DFT results

## tetragonal ordered Mg0.25Hg0.25Zn0.5Se [I-42m], zinc-on-mercury antisite defect, at the chemical potential limit most favorable to the defect
r²SCAN+rVV10 with HSE06 band edges results
formation energy (charge 0, Fermi level at VBM): -0.03 eV

## tetragonal Rb2CrI4 (rubidium chromium iodide) [I4/mmm]
HSE06 hybrid DFT results
theoretical energy gap for one spin direction: 4.56 eV

## rhombohedral KPt2S3 (potassium platinum sulfide) [R-3m], substitutional phosphorus on the sulfur site, at the chemical potential limit most favorable to the defect
r²SCAN with HSE06 band edges results
formation energy (charge +1, Fermi level at VBM): 0.54 eV
formation energy (charge 0, Fermi level at VBM): 1.24 eV
formation energy (charge -1, Fermi level at VBM): 2.51 eV

## Sr2PbS3 [P-3m1]
DFT-LDA results
theoretical band gap: 1.88 eV

## orthorhombic Y3ZrN4 (yttrium zirconium nitride) [Cmmm]
r2SCAN meta-GGA results
ε2 at 0.5 eV excluding the intraband (Drude) term: 0.21
ε2 at 0.75 eV excluding the intraband (Drude) term: 0.08
ε2 at 1 eV excluding the intraband (Drude) term: 2.4
ε2 at 1.25 eV excluding the intraband (Drude) term: 0.73
ε2 at 1.5 eV excluding the intraband (Drude) term: 0.34
ε2 at 2 eV excluding the intraband (Drude) term: 0.16

## monoclinic Cr3FeP4 (chromium iron phosphide) [Pm]
r2SCAN meta-GGA results
density of electronic states at εF: 0.34 per eV per atom

## tetragonal Ni-Pt compound NiPt2 (101) [I4/mmm], terminated by half a plane of Ni, with Pt beneath
r2SCAN meta-GGA results
vacuum work function: 4.85 eV

## tetragonal V-Rh-Ga compound VRhGa2 [P4/mmm]
r2SCAN meta-GGA results
real dielectric function ε1(633 nm): 0.07
dielectric loss factor ε″ at 633 nm wavelength: 21

## Ag2HgSiS4 [Pmn21], Ag on Hg's site
r²SCAN with HSE06 band edges results
E(−1/0) - E_VBM: 0.07 eV
E_CBM - E(−1/0): 1.58 eV

## SrGa2Te4 (010) deposited on titanium dioxide (110) [P42/mnm]
r²SCAN+rVV10 results
work of separation: 0.459 J m-2
shortest nearest-neighbor distance across the interface: 2.49 Å
interfacial dipole: -1.15 eV

## trigonal CsPuSnI6 (cesium plutonium tin iodide) [P312]
r²SCAN+U results
E above hull: 13 meV atom⁻¹
mass density: 4.29 g/cm^3

## AlB2-type BaGa2 [P6/mmm]
r2SCAN meta-GGA results
elastic constant C11: 86.8 GPa
elastic constant C12: 29.8 GPa
elastic constant C13: 15.9 GPa
elastic constant C33: 75.7 GPa
elastic constant C44: 26.2 GPa

## trigonal RbCrSe2O8 [P-3], parallel spin configuration
HSE06 hybrid DFT results
theoretical band gap: 4.69 eV

## Sr3BiP [Pnma]
r²SCAN+rVV10 results
elastic constant C11: 61.4 GPa
elastic constant C12: 21.5 GPa
elastic constant C13: 28.3 GPa
elastic constant C22: 59.4 GPa
elastic constant C23: 21.8 GPa
elastic constant C33: 49.1 GPa

## orthorhombic La2CuGe3 (lanthanum copper germanide) [Pmm2]
r2SCAN meta-GGA results
mean Bader charge on lanthanum atoms: 1.47 e
mean Bader charge on copper atoms: -0.47 e
mean Bader charge on germanium atoms: -0.82 e

## orthorhombic Cd2MgSeTe2 [Imm2]
DFT (PBEsol) results
remark: doubtful
mean electronic dielectric constant ε∞: 7.369
average κL at 300 K: 3.865 W/m-K
κl,avg (300 K, no isotope scattering): 3.934 W/m-K
n∞ (orientational average): 2.715